DFT results

Ti2CAs (space group P63/mmc) | r²SCAN | mean atoms-in-molecules (AIM) charge on Ti 1.59 e | mean atoms-in-molecules (AIM) charge on C -2.01 e | mean atoms-in-molecules (AIM) charge on As -1.18 e
ScSbTe3 (space group R3m), temperature: 300 | r2SCAN+rVV10 | phonon thermal conductivity along the c axis at 300 K from r2SCAN Boltzmann transport calculations 1.29 W m-1 K-1
C12H14N2O3S3 (space group P-1, triclinic) | r2SCAN+rVV10 | nearest-neighbour C–H distance 1.09 Å | nearest-neighbour C–N distance 1.31 Å | shortest C–C distance 1.36 Å | nearest-neighbour C–O distance 1.38 Å | nearest-neighbour O–S distance 1.43 Å | nearest-neighbour C–S distance 1.73 Å
RbNp3O9 (space group Pm) | HSE06 | calculated E_g^dir 2.60 eV
Y2Fe3Si4 (yttrium iron silicide) (space group Ibam, orthorhombic) | r²SCAN | volume 16 Å³ per atom
Mn3O4 (space group I41/amd) | HSE06 | phonon mean-free-path at a normalised accumulated thermal conductivity of 0.5 at 300 K (Peierls–Boltzmann equation, HSE06) 60.3 nm | HSE06-BTE ratio of four-phonon to total scattering for heat-conducting modes at T = 300 K 6.8 % | proportion of κ_lat remaining with grain-boundary scattering in 50 nm grains at 300 K (HSE06 hybrid functional) 52.1 %
Zr3Ni3Sb4 (zirconium nickel antimonide) (space group I-43d, cubic) | r2SCAN with spin–orbit coupling (remark: The undoped crystal's own electrons and holes change the coefficient by 10 μV/K or more up to 10¹⁹ per cm³ at 600 K and up to 10²⁰ at 900 K, and the second set's often at heavier doping and lower temperature too. Those values, of which some even have their sign reversed, hang on the gap, and on giving electrons and holes the same relaxation time. HSE06 gives these bands a gap of 0.55 eV) | Seebeck coefficient at zero doping and 300 K with 1/τ(E) ∝ DOS(E) -820 uV/K | Seebeck coefficient at zero doping and 600 K with 1/τ(E) ∝ DOS(E) -419 uV/K | Seebeck coefficient at zero doping and 900 K with 1/τ(E) ∝ DOS(E) -280 uV/K
Fe5SiC (space group Cmc21, orthorhombic) | r²SCAN | mean atoms-in-molecules (AIM) charge on Fe 0.31 e | mean atoms-in-molecules (AIM) charge on Si -0.25 e | mean atoms-in-molecules (AIM) charge on C -1.30 e
AcMg2Au (space group Cmcm) | r²SCAN | ω_p 3.77 eV | root mean square (RMS) electron velocity on the Fermi surface 4.91 ×10⁵ m/s | product of resistivity and mean free path 18.5 ×10⁻¹⁶ Ω m² | lowest free-carrier plasma energy 3.29 eV | Drude plasma energy (maximum over directions) 4.45 eV | ρλ product along the best axis 14.1 ×10⁻¹⁶ Ω m²
WMo3Te2Se6 (space group P-6m2, hexagonal) | r2SCAN+rVV10 shifted to the HSE06 gap | calculated offset of the absorption onset above the band gap 0.50 eV | threshold energy for direct absorption of 10 per micrometer 1.73 eV | direct absorption coefficient at 589 nm 16 per μm | ideal solar cell efficiency for a 0.5 μm thick absorber with direct absorption only 18.6 %
crystalline AlW deposited on HfO2, interfacial oxygen 7 nm⁻² | r²SCAN (remark: a learned potential made the glass; this method failed its lab check) | effective gate work function φ_m,eff 3.876 eV
TiGeSe4 (space group Cmc21) | r2SCAN+rVV10 | shortest Se–Se distance 2.32 Å | nearest-neighbour Ge–Se distance 2.44 Å | nearest-neighbour Ti–Se distance 2.63 Å
Ba3Au2Zn intermetallic (space group P4/mmm, tetragonal) | r²SCAN | VLT (10 nm film) 50 % | spectral width of the hyperbolic regime 0.00 eV | average interband dielectric loss factor ε″ over the 800–2500 nm band 14
TiAs2O7 (titanium pyroarsenate) (space group C2/c, monoclinic), aluminum dopant on a titanium site, in the growth that favours it most | r2SCAN with HSE06 band edges (remark: further charges may be stable) | defect formation energy of the -1 charge state for E_F at the valence band edge 2.94 eV
CaLa2Mg5 intermetallic (space group I4/mmm, tetragonal) | r²SCAN | net magnetization 0.0 μB per atom
Zn2GaO2N (space group Cmc21, orthorhombic), gallium antisite on the zinc site, in equilibrium with the phases into which the crystal would decompose | r2SCAN with HSE06 band edges (remark: further charges may be stable) | defect formation energy of the +1 charge state for E_F at the valence band edge -2.16 eV | defect formation energy of the 0 charge state for E_F at the valence band edge 0.45 eV